Crystal	Space group	Case	Theory	Remark	Result
ScCr2C2	Fddd, #70	-	r²SCAN	-	absorption of a small sphere in water (400 to 700 nm) 16 μm²/μm³; absorption of a small sphere in water (700 to 1350 nm) 5.7 μm²/μm³
Na2Co(HPO3)2	P212121, #19	-	r²SCAN+U	-	electron density of states mass 20 m_e; effective density of conduction states at 300 K 2.3e+21 per cm³; distance to the next conduction band of its spin 0.00 eV; hole mass 17 m_e; hole density of states mass 14 m_e; effective density of valence states at 300 K 1.3e+21 per cm³
Fm-3m PbS(100) on an I4/mcm KN3(001) substrate	-	-	r²SCAN+rVV10 with HSE06 band edges	-	valence offset (film less substrate) 2.54 eV
Na3TmY2S6	C2/m, #12	-	r²SCAN shifted to the HSE06 gap	-	refractive index at long wavelengths 2.20; electronic permittivity 4.83; refractive index at 589 nm 2.30; birefringence at long wavelengths 0.106; birefringence at 589 nm 0.130; Abbe number 16
NdIrSi3	I4mm, #107	-	r²SCAN	-	volume 17.7 Å³ per atom
MoMn3C2	P-3m1, #164	-	r²SCAN	-	largest atomic moment 2.84 μB; magnetisation 1.48 T; size of the spin polarisation at Fermi level 1 %; lead of parallel spins over the best other order 23 meV per magnetic atom
Sn6SiO8	F-43m, #216	valence-band holes	HSE06 with spin–orbit coupling	-	Seebeck coefficient at 300 K (doping 1e+18 per cm³) 692 μV/K; Seebeck coefficient at 300 K (doping 1e+19 per cm³) 493 μV/K; Seebeck coefficient at 300 K (doping 1e+20 per cm³) 295 μV/K; Seebeck coefficient at 300 K (doping 1e+21 per cm³) 101 μV/K
P-4m2 AlGaAs2(100) [zincblende (110)] on Pnma GdScO3(001)	-	-	r²SCAN+rVV10	-	work of separation 2.06 J/m²; shortest distance across 1.83 Å
Pr3RhTe4	I-42d	-	r²SCAN+rVV10	4f levels left out	calculated band gap 0.39 eV
niobium(III) oxide	R-3, #148	-	N12-SX	-	calculated band gap 0.69 eV
Zr2N2Te	P63/mmc	at 10 GPa	PBEsol	-	lowest optical phonon at the zone centre (negative if imaginary) 82.84 cm⁻¹
Ca3YIn2	Pmc21	-	r²SCAN	-	volume 30.9 Å³ per atom
Bi3AsS6	Cmc21, #36	-	r²SCAN with spin–orbit coupling	-	valence spin splitting 13 meV; conduction spin splitting 260 meV
EuOs4B4	P42/n, #86	-	r²SCAN	-	sizes of spin moments (with spin-orbit coupling, Eu) 6.52 μB; sizes of spin moments (with spin-orbit coupling, Os) 0.13 μB; net spin moment (with spin-orbit coupling) 5.88 μB per formula unit
Mg2Ge2As3P	C2, #5	-	HSE06	-	calculated least direct gap 1.77 eV
MgZrCo4	F-43m, #216	-	r²SCAN+rVV10	-	density of states within about 0.4 eV of the Fermi level 0.906 states/eV per atom; spin polarisation near the Fermi level -48.41 %; largest spin moment on one atom 1.649 μB
Au2GeV2Se4	P21/c	-	r²SCAN+rVV10	-	calculated band gap with spin-orbit coupling 0.00 eV
ZrNi2Zn3	P6/mmm, #191	-	HSE06	without LO-TO splitting	top optical phonon 336 cm⁻¹
Ca2Cu3ZnAl4	P-4m2, #115	-	r²SCAN	-	width of hyperbolic range 0.00 eV; mean interband ε2 from 800 to 2500 nm 29
SrCu3S3	P63/m, #176	-	r²SCAN	-	elastic constant (C11) 39.7 GPa; elastic constant (C12) 34.8 GPa; elastic constant (C13) 43.1 GPa; elastic constant (C33) 148 GPa; elastic constant (C44) 25.9 GPa
C17H12FNO	P-1, #2	-	r²SCAN+rVV10	-	elastic constant (C24) 0.6 GPa; elastic constant (C25) -1.6 GPa; elastic constant (C26) 3.1 GPa; elastic constant (C34) -4.0 GPa; elastic constant (C35) -1.3 GPa; elastic constant (C36) 0.2 GPa
Pt6CdSn	P4/mmm	-	r²SCAN	-	electrons per atom (filled shells, Sn 5p) 2.5; band centre from the Fermi level (filled shells, Sn 5p) -5.18 eV
aluminum nitride	P42/mnm, #136	Be replacing Al (Be(Al))	r²SCAN with HSE06 band edges	further charges may be stable	zero phonon line (electron capture at charge 0) 3.66 eV; relaxation energy (electron capture at charge 0) 1.03 eV; mean phonon energy (electron capture at charge 0) 67 meV; lower bound on the Huang Rhys factor (electron capture at charge 0) 15.4; classical barrier to nonradiative capture (electron capture at charge 0) 1.67 eV; emission peak if radiative (electron capture at charge 0) 2.63 eV
Ni8Cd	I4/mmm, #139	-	HISS	doubtful: the cell isn't fully relaxed	calculated band gap 0.00 eV